Within r2SCAN+rVV10, Sr5Sn2Te2 [Cmce] is found to have an energy above hull of 0.0 meV/atom, a cohesive energy of 3.77 eV/atom, a density of 4.86 g/cm³ and a formation energy with spin-orbit coupling of -1.364 eV/atom. Na4Ca2SiAs4 [Cc] was studied in r2SCAN+rVV10, where its energy above hull equals 0.0 meV/atom, its cohesive energy equals 3.21 eV/atom and its density equals 3.11 g/cm³.